DFT results

compound  space group  functional  remark  result
Hf4Ir3  I-43d  DFT (PBE)  -  total spin moment 0.00 μB/formula unit
EuNi2Si2N  I4/mmm, No. 139  DFT (r2SCAN)  -  magnetic moment per formula unit 0.00 μB
PtPdNi2  I4/mmm, No. 139  DFT (PBE)  -  total spin moment 2.15 μB per formula unit
BaSc4Fe2Sb2  P4/mmm  DFT (r2SCAN)  -  net magnetic moment 0.00 μB/formula unit
CaAl2Si2  P-3m1  hybrid DFT (HSE06)  -  total spin moment 0.00 μB/formula unit
Rb3Ba2CeO6  C2/m, No. 12  DFT (r2SCAN)  -  net magnetic moment 1.00 μB/formula unit
Be4SnS4  Cm, No. 8  r²SCAN+rVV10  -  magnetic moment 0.00 μB/formula unit
Sc2Hf4Ta2C7  R-3m, No. 166  DFT (r2SCAN)  -  net moment 0.00 μB/formula unit
FePtSi2  P4/mmm  r²SCAN+SOC  another spin order may be lower  total spin moment 1.59 μB per formula unit
FeNiB2  Amm2, No. 38  DFT (PBEsol)  other calculations of this phase find no net moment  net moment m per formula unit 0.93 Bohr magnetons
elpasolite Rb2NaYF6  -  r²SCAN0  -  magnetic moment 0.00 μB/formula unit
C9H4MnN2O4  P21/c  r²SCAN+rVV10  -  total spin moment per formula unit 0.00 μB
(NO2)7Sb8(PO2)F48  Immm, No. 71  optB86b-vdW  -  total magnetization 0.00 μB per formula unit
CdSb2Br2  P-3m1  rev-vdW-DF2  -  total magnetization 0.00 μB per formula unit
HfTaSe4  C2/m, No. 12  r²SCAN+D4  -  total magnetization 0.00 μB per formula unit
Cs2CrCl4  C2/c  r²SCAN+U  -  magnetic moment 0.00 μB per formula unit
NaOsCl6  R-3, No. 148  r²SCAN+rVV10  -  total magnetic moment per formula unit 0.00 μB
CdC2O4  P21/c  r²SCAN+D4  -  magnetic moment per formula unit 0.00 μB
BaAuNpTe3  Cmcm  r²SCAN+rVV10  -  magnetic moment per formula unit 0.00 μB
K4Na6Ba2O7  P-3m1  DFT (r2SCAN)  -  magnetic moment 0.00 μB/formula unit
LuCo3  R-3m, No. 166  B3LYP  -  magnetic moment 4.17 μB/formula unit
RbAlTi3O8  Cm, No. 8  DFT (r2SCAN)  -  net magnetic moment 0.00 μB/formula unit
SrLa3VO8  Cmcm, No. 63  PBE+U  -  net moment 0.00 μB/formula unit
AgCdZnAlTe4  I-4, No. 82  DFT (r2SCAN)  -  magnetic moment per formula unit 0.00 μB